crystal & space group & theory & remark & result \\
\hline
Fe2Al3Si & Fd-3m & HSE06 hybrid DFT & - & volume of the unit cell (96 atoms) 1200 Å³ \\
strontium hafnium lead oxide Sr4HfPbO8 & P2/m & CAM-B3LYP & - & volume of the unit cell 213.9 Å³; number of atoms in the cell 14 \\
niobium carbide (NbC) & P63/mmc & r2SCAN meta-GGA & - & unit cell volume 47.48 Å³; number of atoms in the cell 4 \\
lead mercury telluride PbHgTe2 & R3m & PBE+D3 & - & cell volume (hexagonal axes, Z = 3) 462.2 Å³; volume per atom 38.52 Å³ \\
gallium niobium oxide GaNbO3 & P21/c & r2SCAN meta-GGA & - & volume of the unit cell 527.2 Å³; number of atoms in the cell 40; volume per atom 13.18 Å³ \\
potassium iridium bromide K2IrBr5 & P4/mmm & DFT-LDA & - & unit cell volume 238.7 Å³; number of formula units Z 1; volume per atom 29.84 Å³ \\
Ga3AlP4 & P-4m2 & PET-MAD-S 1.6 (machine-learned potential) & - & unit cell volume 162.4 Å³; number of formula units Z 1 \\
CaAgAs & P-6m2 & DFT-LDA & - & volume of the conventional unit cell 64.46 Å³; number of formula units Z 1 \\
potassium copper niobium sulfide K2CuNbS4 & Fddd & DFT (PBEsol) & - & volume of the conventional unit cell (Z = 8) 1635 Å³; volume per atom 25.54 Å³ \\
Al4P3N & R3m & PET-MAD-S 1.6 (machine-learned potential) & - & volume of the unit cell (hexagonal axes, 24 atoms) 428.0 Å³ \\
FeCo2Ni4Cu & Pmm2 & MACE-MPA-0 (machine-learned potential) & - & unit cell volume (8 atoms) 89.75 Å³ \\
H3OI & R3m & rVV10 & doubtful: it relaxed to a cell whose proportions differ from the given one's by over 8% & volume of the conventional unit cell (hexagonal axes) 238.7 Å³; number of atoms in the cell 15; volume per atom 15.91 Å³ \\
Cu2Se & Pn-3m & PET-OMat-S (machine-learned potential) & - & volume of the conventional unit cell (Z = 2) 141.2 Å³; volume per atom 23.54 Å³ \\
Cd3BN3 & P4/mmm & PET-OMat-S (machine-learned potential) & - & unit cell volume (7 atoms) 97.28 Å³ \\
gallium scandium nitride GaScN2 & P-3m1 & DFT (PBEsol) & - & cell volume 123.4 Å³; number of formula units Z 3; volume per atom 10.29 Å³ \\
Hf-Ti-Ni compound Hf2TiNi2 & Immm & r2SCAN meta-GGA & - & unit cell volume 164.0 Å³; number of atoms in the cell 10 \\